RbI₂ [P4/mmm]; r2SCAN+rVV10; magnetic moment: 0.00 μB/formula unit
BeRhSr [P4/nmm]; vdW-DF3-opt2; magnetic moment per formula unit: 0.00 μB
CdAg₂SiS₄ [I4̄2m]; r2SCAN+rVV10; net moment per formula unit: 0.00 μB
Pd₂SrKH₄ [P4/mmm]; r²SCAN; total magnetic moment per formula unit: 0.00 Bohr magnetons
TaInMg₂O₆ [R3]; r²SCAN; net moment: 0.00 μB/formula unit
jeppeite (Ti₆K₂O₁₃) [C2/m]; HSE06; total spin moment per formula unit: 0.00 μB
ZnNi₆Mn [Fm3̄m]; r²SCAN; magnetic moment per formula unit: 6.47 μB
Tl2NiMnO6 [P21/c]; HSE06; net moment: 5.0 μB/formula unit